MgCrVO4 (Imma), (001) surface by r²SCAN (remark: may be polar) -> surface energy 1.66 J/m2
tetragonal SnCs₂Cl₄Br₂(100) slab (I4/mmm), 11.3 Å film by N12 (remark: doubtful: it includes the strain energy of another functional's geometry) -> surface energy 0.04 J/m2
hexagonal La₄CaSi₃O₁₃(12-30) slab (P6₃) by r²SCAN (remark: perhaps lowered by a distortion) -> surface energy 1.29 J/m2
rhombohedral In₂Ti₂N(10-11) slab (R-3m), 5.4 Å film by LDA (remark: doubtful: it includes the strain energy of another functional's geometry) -> surface energy 1.93 J/m2